Calculated properties

PKU-5 (Al4B6O15) by r²SCAN => largest component of the Pockels tensor 1.08 pm/V, maximum n³r 4.38 pm/V, maximum electro-optic figure of merit n³r/ε (ε along the field) 0.82 pm/V
TiCu4S4 [I-42m] by r²SCAN => largest component of the Pockels tensor 5.36 pm/V, maximum n³r 148 pm/V, maximum electro-optic figure of merit n³r/ε (ε along the field) 14.7 pm/V
Zn4B6O13 [I-43m] by r²SCAN => largest component of the Pockels tensor 0.15 pm/V, maximum n³r 0.81 pm/V, maximum electro-optic figure of merit n³r/ε (ε along the field) 0.11 pm/V, refractive index 1.764; vs lab value: refractive index 1.7464 (at 589 nm)
Zn2Si2As3P [C2] by r²SCAN => largest component of the Pockels tensor 2.90 pm/V, maximum n³r 100 pm/V, maximum electro-optic figure of merit n³r/ε (ε along the field) 8.14 pm/V
TlIO3 [R3m] by r²SCAN => largest component of the Pockels tensor 4.61 pm/V, maximum n³r 35.8 pm/V, maximum electro-optic figure of merit n³r/ε (ε along the field) 2.91 pm/V
BaTaNbS6 [P3] by r²SCAN and r²SCAN+rVV10 => largest component of the Pockels tensor 12.6 pm/V, maximum n³r 184 pm/V, maximum electro-optic figure of merit n³r/ε (ε along the field) 12.4 pm/V
Mg2SmH7 [P4_12_12] by r²SCAN => largest component of the Pockels tensor 0.69 pm/V, maximum n³r 9.66 pm/V, maximum electro-optic figure of merit n³r/ε (ε along the field) 0.50 pm/V
GaInMgO4 [R3m] by r²SCAN => largest component of the Pockels tensor 2.33 pm/V, maximum n³r 15.5 pm/V, maximum electro-optic figure of merit n³r/ε (ε along the field) 1.45 pm/V
Sm3WO9B [P6_3] by r²SCAN => largest component of the Pockels tensor 1.96 pm/V, maximum n³r 17.0 pm/V, maximum electro-optic figure of merit n³r/ε (ε along the field) 1.05 pm/V
MgInGaSe4 [I-4] by r²SCAN and r²SCAN+rVV10 => largest component of the Pockels tensor 3.90 pm/V, maximum n³r 58.0 pm/V, maximum electro-optic figure of merit n³r/ε (ε along the field) 6.41 pm/V
NbLaCa2O6 [R3] by r²SCAN => largest component of the Pockels tensor 12.3 pm/V, maximum n³r 98.8 pm/V, maximum electro-optic figure of merit n³r/ε (ε along the field) 4.60 pm/V
Li3AsO4 [Pmn2_1] by r²SCAN => largest component of the Pockels tensor 0.93 pm/V, maximum n³r 4.14 pm/V, maximum electro-optic figure of merit n³r/ε (ε along the field) 0.70 pm/V
cubic Na3SbSe4 [I-43m] by r²SCAN and r²SCAN+rVV10 => largest component of the Pockels tensor 6.10 pm/V, maximum n³r 77.7 pm/V, maximum electro-optic figure of merit n³r/ε (ε along the field) 5.99 pm/V, refractive index 2.334